Sn4Se3Te [Cmmm, orthorhombic] by HSE12 → conventional cell volume 456.7 Å³, number of formula units Z 2
Ce5Sn4 [P63/mcm] by r2SCAN → cell volume V 539.6 Å³, number of atoms in the cell 18
ScAgP2S6 [P-31c, trigonal] by PBE+D3(BJ) → conventional cell volume 410.2 Å³, number of formula units Z 2
Y6CrIn2N3 [C2/m, monoclinic] by PBEsol → cell volume 483.2 Å³, number of atoms in the cell 24
Y2Rh3Ge5 [Ibam, orthorhombic] by r2SCAN → volume of the conventional unit cell 709.2 Å³, number of formula units Z 4
HfSiP2 [Pm, monoclinic] by PBEsol → cell volume (4 atoms) 64.35 Å³
Ga2SbTe4 [I4/m, tetragonal] by PET-MAD-S 1.6 (machine-learned potential) → volume of the unit cell (14 atoms) 467.2 Å³
magnesia (MgO) [Fm-3m, cubic] by LDA → cell volume (Z = 4) 73.34 Å³, volume per atom 9.167 Å³
Hf6Ga2Si [P4/mmm] by r2SCAN → unit-cell volume 191.0 Å³, number of atoms in the cell 9, volume per atom 21.22 Å³
CaAgBi [P63mc, hexagonal] by LDA+SOC → conventional cell volume (6 atoms) 147.5 Å³
MoAs2Te2O10 [C2/c] by r2SCAN+rVV10 → volume of the conventional unit cell 903.6 Å³, number of formula units Z 4
RuCoGeSi [P21, monoclinic] by PBEsol → unit cell volume (8 atoms) 100.1 Å³